Simulation summary

## strontium scandium oxide Sr2Sc2O5 (P2_1/c, monoclinic)
DFT (r2SCAN) results
unit-cell volume (72 atoms): 1014 Å³

## cesium potassium calcium antimonide CsKCa2Sb2 (Pmmm, orthorhombic)
DFT (LDA) results
unit-cell volume: 253.9 Å³
number of formula units Z: 1

## AgVO2(IO3)2 (Pccn, orthorhombic)
r²SCAN0 results
unit-cell volume (Z = 16): 2680 Å³

## Na2C3O7 (C2)
hybrid DFT (HSE06) results
unit-cell volume (Z = 2): 296.4 Å³

## 2H-tantalum disulfide (P6_3/mmc, hexagonal)
DFT (LDA) results
unit-cell volume: 109.6 Å³
number of atoms in the cell: 6

## MoPAs (Cmc21)
HISS results
unit-cell volume: 183.9 Å³
number of formula units Z: 4

## scandium tin phosphide Sc2SnP (R-3m, rhombohedral)
DFT-PBEsol results
unit-cell volume (hexagonal axes, 12 atoms): 251.7 Å³

## calcium palladium chloride CaPdCl5 (C2/c, monoclinic)
SevenNet-0 (machine-learned potential) results
unit-cell volume (28 atoms): 764.8 Å³

## hafnium aluminum nitride Hf4AlN3 (P6_3/mmc, hexagonal)
DFT-PBE results
unit-cell volume (Z = 2): 219.6 Å³
volume per atom: 13.72 Å³

## Hf-Ta-Ti compound HfTaTi4 (C2/m, monoclinic)
SevenNet-l3i5 (machine-learned potential) results
unit-cell volume (Z = 2): 219.4 Å³

## RhPtCo3Al10 (Pm)
PET-OMAD-S (machine-learned potential) results
unit-cell volume (15 atoms): 232.9 Å³

## W-Mo compound WMo3 (P4/mmm, tetragonal)
DFT (r2SCAN) results
unit-cell volume: 62.80 Å³
number of formula units Z: 1
volume per atom: 15.70 Å³

## chlorine (Fmmm, orthorhombic)
PET-MAD-S 1.6+D3(BJ) (machine-learned potential) results
remark: doubtful: it relaxed to a cell whose proportions differ from the given one's by over 8%
unit-cell volume (8 atoms): 225.2 Å³
volume per atom: 28.16 Å³

## lanthanum ruthenium aluminum oxide LaRu2AlO6 (Pmn2_1, orthorhombic)
MACE-MPA-0 (machine-learned potential) results
unit-cell volume: 223.8 Å³
number of formula units Z: 2

## ZrNCl (R-3m)
vdW-DF-cx results
unit-cell volume (hexagonal axes, 18 atoms): 313.0 Å³
volume per atom: 17.39 Å³

## Sc2Pt2In3Ga (Cm)
DFT (r2SCAN) results
unit-cell volume: 315.0 Å³
number of formula units Z: 2
volume per atom: 19.69 Å³